DFT results

At the r²SCAN level, Ba3CaRh2O8 (P-3m1) shows a unit cell volume (14 atoms) of 230.8 Å³.